Computed values

Formula  Space group  Method  Result
Li4B9S9  P-1  r²SCAN  Bader partial charge averaged over Li sites 0.90 e; Bader partial charge averaged over B sites 0.90 e; Bader partial charge averaged over S sites -1.30 e
Y4AuGaO  Cmcm  r²SCAN  Bader partial charge averaged over Y sites 1.61 e; Bader partial charge averaged over Au sites -2.60 e; Bader partial charge averaged over Ga sites -2.28 e; Bader partial charge averaged over O sites -1.55 e
CrRu6Ir2  C2/m  r²SCAN  Bader partial charge averaged over Cr sites 0.91 e; Bader partial charge averaged over Ru sites 0.02 e; Bader partial charge averaged over Ir sites -0.52 e
Na2MnV2S6  C2/m  r²SCAN  Bader partial charge averaged over Na sites 0.86 e; Bader partial charge averaged over Mn sites 1.36 e; Bader partial charge averaged over V sites 1.55 e; Bader partial charge averaged over S sites -1.03 e